| crystal | symmetry | case | method | remark | result |
|---|---|---|---|---|---|
| InAu2Sb | Pm | uniaxial [010] strain of -0.75% | WC | - | density of states within about 0.2 eV of the Fermi level 0.403 states/eV per atom; mean Fermi velocity 8.947 10⁵ m/s |
| Cu4Sn | I4/m | - | DFT (r2SCAN) | - | density of states within about 0.2 eV of the Fermi level 0.243 states/eV per atom |
| In2Te | C2/m | -4.5% biaxial strain in the (001) plane | DFT (LDA) | - | density of states within about 0.2 eV of the Fermi level 0.301 states/eV per atom |
| PtAg3 | Pm-3m | uniaxial [001] strain of +2% | DFT (LDA) | - | density of states within about 0.2 eV of the Fermi level 0.343 states/eV per atom; mean Fermi velocity 8.380 10⁵ m/s; energy relative to the unstrained cell 1.437 meV/atom; uniaxial stress, positive in tension 1.642 GPa |
| BaY2S3 | P-3m1 | - | SCAN | - | density of states within about 0.2 eV of the Fermi level 0.374 states/eV per atom |
| Ag4Al3 | R-3m | (11-20) surface, 4.3 Å film | DFT (LDA) | - | density of states within about 0.2 eV of the Fermi level 0.390 states/eV per atom |
| RuPtNi2Al4 | P4mm | (110) facet, 6.4 Å thick layer | hybrid DFT (HSE06) | - | density of states within about 0.2 eV of the Fermi level 0.308 states/eV per atom |
| MnCoZn4 | Immm | - | DFT (PBEsol) | - | density of states within about 0.2 eV of the Fermi level 0.448 states/eV per atom; spin polarisation near the Fermi level -26.38 %; largest spin moment on one atom 3.310 μB |
| Ni2AuAgPb4 | P2/m | - | BEEF-vdW | doubtful | density of states within about 0.2 eV of the Fermi level 0.636 states/eV per atom |
| ordered Pt2Ge0.5Si0.5 | P4/mmm | - | MS0 | - | density of states within about 0.2 eV of the Fermi level 0.262 states/eV per atom |
| ZrAgZn2 | Fm-3m | (110) surface, 11.3 Å film | TM | - | density of states within about 0.2 eV of the Fermi level 0.567 states/eV per atom |
| Ca2PtCu3 | R-3m | - | DFT (LDA) | - | density of states within about 0.2 eV of the Fermi level 0.478 states/eV per atom |